| Compound | Symmetry | Method | Result | measured |
|---|---|---|---|---|
| LiPbClF2 | Cmcm | DFT-r2SCAN | ΔE<sub>hull</sub> 63 meV atom⁻¹; cohesive energy (E<sub>coh</sub>) 3.92 eV/atom; density 5.41 g/cc; formation energy E<sub>f</sub> calculated with spin–orbit coupling (SOC) -2.353 eV/atom | - |
| CsN3O4 | Pca21 | DFT-r2SCAN | ΔE<sub>hull</sub> 248 meV atom⁻¹; cohesive energy (E<sub>coh</sub>) 3.76 eV/atom; density 3.02 g/cc | CsN3O4 (phase not stated): density = 3.05 g/cm³ |
| RbLi3Pa4O12 | #204 | DFT-r2SCAN | ΔE<sub>hull</sub> 88 meV atom⁻¹; cohesive energy (E<sub>coh</sub>) 6.57 eV/atom; density 7.28 g/cc; formation energy E<sub>f</sub> calculated with spin–orbit coupling (SOC) -3.333 eV/atom | - |
| Mg<sub>4</sub>P<sub>6</sub>N<sub>12</sub>Te | I-43m, no. 217 | DFT-r2SCAN | ΔE<sub>hull</sub> 0.0 meV atom⁻¹; cohesive energy (E<sub>coh</sub>) 4.74 eV/atom; density 3.23 g/cc; formation energy E<sub>f</sub> calculated with spin–orbit coupling (SOC) -0.960 eV/atom | - |